First-principles data

* cubic barium vanadium oxide BaVO₃ (Pm3̄m): r2SCAN+U barium 5p occupation number per atom 5.9, Ba 5p-band center vs. E_F (occupied states) -11.55 eV, vanadium 3d occupation number per atom 3.0, V 3d-band center vs. E_F (occupied states) -3.83 eV, oxygen 2p occupation number per atom 5.0, O 2p-band center vs. E_F (occupied states) -3.85 eV
* tetragonal Zr₃RuCu₂ intermetallic (P4/mmm): r²SCAN zirconium 4d occupation number per atom 3.1, Zr 4d-band center vs. E_F (occupied states) -2.28 eV, ruthenium 4d occupation number per atom 7.4, Ru 4d-band center vs. E_F (occupied states) -2.76 eV, copper 3d occupation number per atom 9.6, Cu 3d-band center vs. E_F (occupied states) -3.38 eV
* Y2PdAl6Si4 (R-3m): r²SCAN silicon 3p occupation number per atom 3.2, Si 3p-band center vs. E_F (occupied states) -3.36 eV
* cubic Sc₄Pd₇Ga₆ intermetallic (Im3̄m): r²SCAN scandium 3d occupation number per atom 1.7, Sc 3d-band center vs. E_F (occupied states) -2.22 eV, palladium 4d occupation number per atom 9.2, Pd 4d-band center vs. E_F (occupied states) -3.65 eV, gallium 4s occupation number per atom 1.2, Ga 4s-band center vs. E_F (occupied states) -6.65 eV
* tetragonal RbSrBrCl₂ (P4/mbm): r2SCAN+rVV10 rubidium 4p occupation number per atom 6.0, centre of gravity of the occupied Rb 4p states with respect to the top of the valence band -8.81 eV, bromine 4p occupation number per atom 5.8, centre of gravity of the occupied Br 4p states with respect to the top of the valence band -0.71 eV, chlorine 3p occupation number per atom 5.8, centre of gravity of the occupied Cl 3p states with respect to the top of the valence band -0.85 eV
* monoclinic Y₆Bi₃Sb₂Se (C2/m): r2SCAN+rVV10 yttrium 4d occupation number per atom 2.0, bismuth 6s occupation number per atom 1.6, Bi 6s-band center vs. E_F (occupied states) -11.21 eV, bismuth 6p occupation number per atom 3.9, Bi 6p-band center vs. E_F (occupied states) -2.63 eV, antimony 5s occupation number per atom 1.5
* monoclinic cesium cerium uranium selenide Cs₂CeU₂Se₆ (C2/m): r2SCAN+rVV10 uranium 5f occupation number per atom 3.0, centre of gravity of the occupied U 5f states with respect to the top of the valence band -0.69 eV, selenium 4p occupation number per atom 4.6, centre of gravity of the occupied Se 4p states with respect to the top of the valence band -2.90 eV
* Tc3Pt (P63/mmc): r²SCAN technetium 4d occupation number per atom 6.0, Tc 4d-band center vs. E_F (occupied states) -3.10 eV, platinum 5d occupation number per atom 8.8, Pt 5d-band center vs. E_F (occupied states) -4.44 eV